Simulation summary

DFT-r2SCAN gives orthorhombic Ag1 Hf1 In1 (Pmmn) an unscreened free-carrier plasma energy ħω_p of 4.28 eV, a smallest principal Drude plasma energy ħω_p of 3.57 eV, a lowest bulk plasmon energy of 13.24 eV, a solar absorptance of an opaque sample of 45 %, a luminous transmittance of a 10 nm thick film of 27 % and a hyperbolic spectral bandwidth Δ(ħω) of 0.00 eV.

DFT-r2SCAN predicts that tetragonal Au4 Sr1 Zn2 (I4/mmm) has an unscreened free-carrier plasma energy ħω_p of 5.46 eV, a smallest principal Drude plasma energy ħω_p of 5.38 eV, a plasmonic figure of merit −ε′/ε″ at 633 nm of 0.49, a solar absorptance of an opaque sample of 32 %, a luminous transmittance of a 10 nm thick film of 21 % and a hyperbolic spectral bandwidth Δ(ħω) of 0.00 eV.

DFT-r2SCAN gives tetragonal Cu4 Mg1 Si3 Sr2 (P-4m2) an unscreened free-carrier plasma energy ħω_p of 4.71 eV, a smallest principal Drude plasma energy ħω_p of 4.54 eV, a lowest bulk plasmon energy of 13.67 eV, a plasmonic figure of merit −ε′/ε″ at 633 nm of 0.51, a solar absorptance of an opaque sample of 41 % and a luminous transmittance of a 10 nm thick film of 43 %.

DFT-r2SCAN gives Pt4Ag (Immm) an unscreened free-carrier plasma energy ħω_p of 5.32 eV, a smallest principal Drude plasma energy ħω_p of 3.67 eV, a plasmonic figure of merit −ε′/ε″ at 633 nm of 0.85, a solar absorptance of an opaque sample of 24 %, a luminous transmittance of a 10 nm thick film of 19 % and a hyperbolic spectral bandwidth Δ(ħω) of 0.00 eV.

DFT-r2SCAN predicts that monoclinic C6 Sc1 Ti5 (C2/m) has an unscreened free-carrier plasma energy ħω_p of 4.61 eV, a smallest principal Drude plasma energy ħω_p of 4.54 eV, a lowest bulk plasmon energy of 11.91 eV, a plasmonic figure of merit −ε′/ε″ at 633 nm of 0.01, a solar absorptance of an opaque sample of 46 % and a luminous transmittance of a 10 nm thick film of 35 %.

DFT-r2SCAN predicts that rhombohedral Au1 C2 Hf4 N1 (R-3m) has an unscreened free-carrier plasma energy ħω_p of 4.21 eV, a smallest principal Drude plasma energy ħω_p of 2.89 eV, a lowest bulk plasmon energy of 16.09 eV, a plasmonic figure of merit −ε′/ε″ at 633 nm of 0.03, a solar absorptance of an opaque sample of 46 % and a luminous transmittance of a 10 nm thick film of 37 %.

DFT-r2SCAN predicts that Y5Ir2Ag (I4/mcm) has an unscreened free-carrier plasma energy ħω_p of 2.22 eV, a smallest principal Drude plasma energy ħω_p of 2.02 eV, a lowest bulk plasmon energy of 12.24 eV, a plasmonic figure of merit −ε′/ε″ at 633 nm of 0.33, a solar absorptance of an opaque sample of 40 % and a luminous transmittance of a 10 nm thick film of 29 %.

DFT-r2SCAN gives cubic Be1 Fe2 P1 (Fm-3m) an unscreened free-carrier plasma energy ħω_p of 5.75 eV, a lowest bulk plasmon energy of 4.43 eV, a photon-energy span of the clear window above the plasmon of 0.00 eV, a solar absorptance of an opaque sample of 45 %, a luminous transmittance of a 10 nm thick film of 19 % and an average interband ε₂ between 800 and 2500 nm of 7.8.

DFT-r2SCAN gives tetragonal Ag1 Al1 Zn6 (P4/mmm) an unscreened free-carrier plasma energy ħω_p of 8.36 eV, a smallest principal Drude plasma energy ħω_p of 8.01 eV, a lowest bulk plasmon energy of 12.15 eV, a plasmonic figure of merit −ε′/ε″ at 633 nm of 2.9, a solar absorptance of an opaque sample of 13 % and a luminous transmittance of a 10 nm thick film of 20 %.

DFT-r2SCAN gives monoclinic Mg1 Se4 Zr2 (P2/m) an unscreened free-carrier plasma energy ħω_p of 3.33 eV, a smallest principal Drude plasma energy ħω_p of 1.22 eV, a lowest bulk plasmon energy of 1.61 eV, a photon-energy span of the clear window above the plasmon of 0.00 eV, a solar absorptance of an opaque sample of 62 % and a luminous transmittance of a 10 nm thick film of 53 %.

r2SCAN+rVV10 predicts that orthorhombic La1 Sb2 (Cmce) has an unscreened free-carrier plasma energy ħω_p of 3.76 eV, a smallest principal Drude plasma energy ħω_p of 0.76 eV, a lowest bulk plasmon energy of 14.79 eV, a solar absorptance of an opaque sample of 48 %, a luminous transmittance of a 10 nm thick film of 38 % and a hyperbolic spectral bandwidth Δ(ħω) of 1.09 eV.

DFT-r2SCAN gives Cu8ZnGe2 (Immm) an unscreened free-carrier plasma energy ħω_p of 6.55 eV, a smallest principal Drude plasma energy ħω_p of 6.09 eV, a lowest bulk plasmon energy of 14.89 eV, a plasmonic figure of merit −ε′/ε″ at 633 nm of 1.7, a solar absorptance of an opaque sample of 26 % and a luminous transmittance of a 10 nm thick film of 42 %.